Computed values

DFT (r2SCAN) predicts that NiCoCr (#44) has a states at the Fermi level per eV per atom of its element (Cr 3d) of 0.66, a states at the Fermi level per eV per atom of its element (Co 3d) of 0.77 and a states at the Fermi level per eV per atom of its element (Ni 3d) of 0.74.